| formula | symmetry | system | functional | result |
|---|---|---|---|---|
| HfY<sub>5</sub>As<sub>6</sub> | C2/m | - | r2SCAN meta-GGA | states at the Fermi level 0.17 per eV per atom |
| ZnCd<sub>2</sub>Te<sub>3</sub> | Cc | mobile electrons | r2SCAN+SOC | highest power factor over relaxation time (with a coefficient of at least 100 microvolt per K, 900 K) 5.9 ×10¹⁰ W/(m K² s) |
| VBrCl | P3m1 | - | r2SCAN+U+rVV10 | field gradient Vzz (V) -0.151 ×10²¹ V/m²; field gradient's asymmetry (V) 0.51; quadrupole coupling size (V) 0.190 MHz; highest NQR line (V) 0.040 MHz; field gradient Vzz (Br) -0.79 ×10²¹ V/m²; field gradient's asymmetry (Br) 0.96 |
| pyrochlore ytterbium pyrogermanate | - | - | r2SCAN meta-GGA | mean electron mass 12.00 electron masses |
| CoPtF6 | R-3 | (0001) surface, ending in half a plane of Co over 3 F | r2SCAN+U | outer atoms move out from slab middle (Co) -1.96 Å |
| ReNb<sub>3</sub> | Fm-3m | H<sub>i</sub> | r2SCAN meta-GGA | change of the cell's net moment with one H atom added 0.00 μB |
| HfEuGe<sub>2</sub>O<sub>7</sub> | C2 | - | r2SCAN meta-GGA | field gradient Vzz (Eu) 24.2 ×10²¹ V/m²; field gradient's asymmetry (Eu) 0.91; quadrupole coupling size (Eu) 528 MHz; highest NQR line (Eu) 142 MHz; field gradient Vzz (Hf) -16.1 ×10²¹ V/m²; field gradient's asymmetry (Hf) 0.20 |
| YGdPI<sub>2</sub> | P3m1 | - | r2SCAN+rVV10 | states at Fermi level with spin-orbit coupling 0.26 per eV per atom |
| GaAg<sub>2</sub>Ti | P6<sub>3</sub>/mmc | - | PBEsol+DMFT | largest lasting moment of a d shell in the paramagnet 0.364 μB; largest instantaneous moment of a d shell 1.744 μB; mass enhancement of the quasiparticles 1.307 |
| V<sub>3</sub>ZrO<sub>9</sub> | Cc | - | r2SCAN+U | calculated least direct gap 0.76 eV |
| PdCuHf<sub>2</sub> | P4mm | 1 + 1 superlattice | PET-OMAD-S (machine-learned potential) | volume 17.0 Å³ per atom |
| IrTiGe | P-6m2 | (11-20) surface, 10.6 Å film | optB88-vdW | density of states within about 0.2 eV of the Fermi level 0.935 states/eV per atom |
| SrTi4(AsO4)6 | R-3 | at 300 K | r2SCAN meta-GGA | isochoric heat capacity 2.11 MJ/(m³ K) |
| CuSn2 | I4/mcm | - | r2SCAN meta-GGA | interband ε2 (3 eV) 11; interband ε2 (5 eV) 3.8 |
| BaSrPd4Si2 | P-6m2 | - | r2SCAN meta-GGA | absorption of a small sphere in water (400 to 700 nm) 34 μm²/μm³; absorption of a small sphere in water (700 to 1350 nm) 2.9 μm²/μm³ |
| Ga<sub>4</sub>AlP<sub>4</sub>Sb | R3m | - | PET-MAD-S 1.6 (machine-learned potential) | lowest optical phonon at the zone centre (negative if imaginary) 44.63 cm⁻¹; mean lattice thermal conductivity at 300 K 26.13 W/(m K); lattice thermal conductivity across the c axis at 300 K 32.98 W/(m K); lattice thermal conductivity along the c axis at 300 K 12.43 W/(m K); mean lattice thermal conductivity at 300 K with a single isotope of each element 27.08 W/(m K) |